barium tantalum oxide (Ba$_{2}$TaO$_{4}$) (I4/mmm, No. 139)
functional: DFT-r2SCAN
root-mean-square displacement of Ba along one axis at 298 K: 0.082 Å
root-mean-square displacement of Ta along one axis at 298 K: 0.057 Å
root-mean-square displacement of O along one axis at 298 K: 0.087 Å